Calculations on AgGePSe (R3m) with PET-OMat-S (machine-learned potential) yield a lowest q = 0 optical phonon frequency ν_opt (minus sign if imaginary) of 41.05 cm-1.

With HSE06 hybrid DFT, we obtain for Nd6Si4S17 (P-1) (remark: 4f levels left out) a calculated E_g (direct) of 3.47 eV.

Calculations on InAsS₃ (Pnma) with r²SCAN+rVV10 yield a formation energy relative to the convex hull of 43 meV per atom, a cohesive energy (E_coh) of 3.42 eV/atom and a crystallographic density D_x of 4.11 g/cm³.

Calculations on Y₂MnNi₃Ga₄ (P4̄m2) with r2SCAN meta-GGA (remark: metallic, and in good metals electrons carry most of the heat) yield a ratio of bulk to shear moduli (K/G) of 3.04, a v_l of 4.77 km s⁻¹, a shear-wave speed c_s of 2.28 km s⁻¹, a v_m of 2.56 km s⁻¹, a Debye characteristic temperature of 299 K and a κ_L,min of 0.80 W m⁻¹ K⁻¹.

With r²SCAN shifted to the HSE06 gap, we obtain for BaTiO3 (C2/c) an energy at which direct absorption first reaches 1 per micrometre of 5.84 eV, a calculated absorption threshold measured from the band-gap energy of 0.03 eV, an energy at which direct absorption first reaches 10 per micrometre of 5.93 eV, an α_dir(589 nm) of 0.00 per μm and an ideal solar cell efficiency for a 0.5 μm thick absorber with direct absorption only of 0.0 %.

Calculations on UAu₂ (Cmmm) (+3% biaxial strain in (001), no Poisson relaxation) with HSE06 hybrid DFT yield a density of states within about 0.4 eV of the Fermi energy of 0.584 states/eV per atom and a ⟨σ_∥⟩ (tension positive) of 7.272 GPa.

With r²SCAN+rVV10, we obtain for Th₂CBr₃ (C2/m) a formation energy relative to the convex hull of 4 meV per atom, a cohesive energy (E_coh) of 5.67 eV/atom, a crystallographic density D_x of 7.00 g/cm³ and a DFT+SOC formation energy of -1.518 eV/atom.

With r²SCAN+SOC, we obtain for Sr3AlAs3 (Cmce) (remark: The undoped crystal's own electrons and holes change the coefficient by 10 μV/K or more up to 10¹⁸ per cm³ at 900 K, and the second set's often at heavier doping and lower temperature too. Those values hang on the gap, and on giving electrons and holes the same relaxation time. r2SCAN usually makes a gap too narrow. HSE06 gives these bands a gap of 1.52 eV) a S (undoped, τ ∝ 1/DOS, 600 K) of -893 μV K⁻¹ and a S (undoped, τ ∝ 1/DOS, 900 K) of -648 μV K⁻¹.

Calculations on Ga2Al2P3N (P3m1) with PBE0 yield a calculated direct gap E_g,dir of 0.855 eV.

With r2SCAN meta-GGA, we obtain for GdOs₂B₂ (Fddd) a modulus of rigidity of 63.5 GPa, a Young's modulus of 173 GPa, a Poisson's ratio ν of 0.36, a crystallographic density D_x of 12.6 g/cm³, a K of 207 GPa and a universal elastic anisotropy index of 1.0.

Calculations on Mg₂Zr₂PdAuIn₂ (P4̄m2) with SCAN+rVV10 yield an atomic volume of 19.2 Å³ per atom.

Calculations on a vacant titanium site (Va_Ti) in 1T-titanium disulfide (in the growth limit that most favours this defect) with r²SCAN+rVV10 with HSE06 band edges yield a midgap formation energy of 2.01 eV.